Simulation summary

Q: What does HSE06 give for Cs2Pt3PaO12 (R-3m)?
A: The computed energy gap for one spin direction is 3.32 eV.

Q: What does HSE06 give for Ba2CoPdO6 (C2/m)?
A: The computed energy gap for one spin direction is 2.51 eV.

Q: What does HSE06 give for CsRu2O8 (R-3m)?
A: The computed energy gap for one spin direction is 3.74 eV.

Task: estimate the HSE06 result for Cs2Mn3ScF12 (R-3m).
Answer: computed energy gap for one spin direction 8.96 eV

Task: estimate the HSE06 result for Ni3AlO6 (P-3m1).
Answer: computed energy gap for one spin direction 3.68 eV

Task: estimate the HSE06 result for Rb3KZn2F9 (P-3m1).
Answer: computed energy gap for one spin direction 7.76 eV

Q: What does HSE06 give for Ag3ThI8 (R-3m)?
A: The computed energy gap for one spin direction is 3.30 eV.

Q: What does HSE06 give for YCu2F6 (C2/m)?
A: The computed energy gap for one spin direction is 5.33 eV.